| Compound | Space group | Method | Remark | Result |
|---|---|---|---|---|
| rhombohedral Al₂Cu₃ | R3̄m | DFT-PBEsol | - | unit-cell volume (hexagonal axes, 15 atoms) 195.6 Å³; volume per atom 13.04 Å³ |
| double perovskite Ba₂MgO₆Te | - | DFT (r2SCAN) | - | unit-cell volume (Z = 4) 538.8 Å³ |
| marshite (CuI) | - | PBE0 | - | unit cell volume (Z = 4) 225.8 Å³ |
| Ba5NiPd3Cu | P63mc | DFT (r2SCAN) | - | unit cell volume (20 atoms) 605.0 Å³ |
| tetragonal CMoN₂Nb₂ | I4/mmm | hybrid DFT (HSE06) | - | volume of the conventional unit cell 126.3 Å³; number of atoms in the cell 12 |
| CdSnO3 | R-3c | PET-OMat-S (machine-learned potential) | - | cell volume (hexagonal axes, 30 atoms) 386.4 Å³ |
| cubic Cl₆Fr₂GaTl | Fm3̄m | PET-MAD-S 1.6+D3(BJ) (machine-learned potential) | - | unit-cell volume 1238 Å³; number of formula units Z 4 |
| trigonal Hf₂Se₃Te₃Ti | P3m1 | rVV10 | - | cell volume (9 atoms) 247.6 Å³; volume per atom 27.51 Å³ |
| trigonal MnZr₂ | P3̄m1 | DFT (r2SCAN) | - | volume of the conventional unit cell (Z = 1) 60.93 Å³; volume per atom 20.31 Å³ |
| orthorhombic GeNbSi₂Ta₂Ti₃ | Amm2 | PET-MAD-S 1.6 (machine-learned potential) | - | cell volume 286.4 Å³; number of atoms in the cell 18; volume per atom 15.91 Å³ |
| trigonal CaGe₂MgNi₂ | P3̄m1 | DFT (r2SCAN) | - | unit cell volume (Z = 1) 102.0 Å³ |
| rhombohedral AsBr₂Hf₄N₄ | R3̄m | r2SCAN+D4 | - | unit cell volume (hexagonal axes) 559.7 Å³; number of formula units Z 3 |
| Ag8GeS6 | Pna21 | optB86b-vdW | it relaxed far from the starting structure | unit cell volume 1187 Å³; number of atoms in the cell 60 |
| monoclinic Al₂AsGa₂N₃ | Cm | PET-OMAD-S (machine-learned potential) | - | conventional cell volume (Z = 2) 215.2 Å³ |
| tetragonal Al₂NpPd₅ | I4/mmm | DFT (r2SCAN) | - | unit cell volume (Z = 2) 258.4 Å³; volume per atom 16.15 Å³ |
| hexagonal CTa | P6₃/mmc | DFT (r2SCAN) | - | unit cell volume (Z = 6) 133.1 Å³ |
| trigonal As₂BaNi₂ | P3̄m1 | TM | - | unit cell volume (5 atoms) 100.2 Å³; volume per atom 20.05 Å³ |
| Cu3In2Sb | Amm2 | DFT-PBEsol | - | cell volume V 216.1 Å³; number of atoms in the cell 12 |
| triclinic Ga₂Ni₇O₁₀ | P1̄ | hybrid DFT (HSE06) | - | unit cell volume 180.5 Å³; number of atoms in the cell 19 |
| orthorhombic CaIn₅ | Immm | DFT (r2SCAN) | - | unit cell volume 313.3 Å³; number of atoms in the cell 12 |
| cubic Mn₂O₈Ti₃ | P4₃32 | hybrid DFT (HSE06) | - | conventional cell volume (Z = 4) 620.4 Å³ |
| tetragonal AlMo₂ | I4/mmm | DFT (r2SCAN) | - | volume of the unit cell (Z = 2) 92.67 Å³; volume per atom 15.45 Å³ |
| trigonal NO₂Tl | P3₁21 | rSCAN | - | cell volume (12 atoms) 194.0 Å³ |
| SrAu2P4 | Fddd | DFT (r2SCAN) | - | unit cell volume (56 atoms) 1249 Å³ |